Compound  Symmetry  Theory  Stiffness coefficient c44 [GPa]  Stiffness coefficient c55 [GPa]  Stiffness coefficient c66 [GPa]
CaMg5Au2  Immm  DFT (r2SCAN)  15.5  33.4  34.4